Formula & Functional & Remark & Result \\
\hline
F-43m GaP(110) on I4/mmm Bi2O2Se(103) & r²SCAN+rVV10 & - & separation work 0.80 J m⁻²; shortest nearest-neighbor distance across the interface 1.65 Å; interface dipole (ID) 0.81 eV \\
hexagonal YSi2 (10-11)/hexagonal Ta5N6 (10-10) junction & r²SCAN+rVV10 & - & separation work 2.85 J m⁻²; shortest nearest-neighbor distance across the interface 2.45 Å; work function difference (film minus the substrate) 0.10 eV \\
HfC (110)–V (110) interface & r²SCAN+rVV10 & - & ideal work of separation (W_sep) 5.27 J m⁻²; W_adh (upper limit 2 × metal surface energy) 5.27 J m⁻²; vertical distance across the interface 1.48 Å \\
Ti-terminated Ti3AlC2 (0001)–TiN (001) interface & r²SCAN+rVV10 & - & ideal work of separation (W_sep) 2.83 J m⁻²; W_adh (upper limit 2 × metal surface energy) 2.83 J m⁻²; wetting angle θ 54 degrees; vertical distance across the interface 2.15 Å \\
body-centered cubic Mo (110)/B3 AlSb (110) junction & r²SCAN+rVV10 & this method failed a lab check: work of separation & separation work 2.47 J m⁻² \\
orthorhombic CuTe (001)/cubic CaO (100) junction & r²SCAN+rVV10 & this method failed a lab check: work of separation & separation work 0.343 J m⁻² \\
Immm CsS(011) on P63mc ZnO(11-20) & r²SCAN+rVV10 & - & separation work 0.661 J m⁻²; shortest nearest-neighbor distance across the interface 2.41 Å; interface dipole (ID) -2.47 eV \\
rhombohedral Sb (01-15)/cubic AlAs (110) junction & r²SCAN+rVV10 & this method failed a lab check: work of separation & separation work 0.350 J m⁻² \\
cubic LaNi2 (111)/hexagonal Ru (10-10) junction, lattice match 2 & r²SCAN+rVV10 & - & separation work 3.77 J m⁻²; shortest nearest-neighbor distance across the interface 2.52 Å; work function difference (film minus the substrate) -1.60 eV \\
rhombohedral Ge4As2Te7 (0001)/hexagonal MoTe2 (0001) junction & r²SCAN+rVV10 & - & separation work 0.285 J m⁻²; shortest nearest-neighbor distance across the interface 3.85 Å \\
hexagonal AuSn (10-10)/tetragonal BaTiO3 (100) junction & r²SCAN+rVV10 & this method failed a lab check: work of separation & separation work 0.767 J m⁻² \\
P63/mmc CuAlO2(10-10) on Fm-3m AgBr(100) & r²SCAN+rVV10 & - & separation work 0.54 J m⁻²; shortest nearest-neighbor distance across the interface 2.70 Å; interface dipole (ID) 0.05 eV \\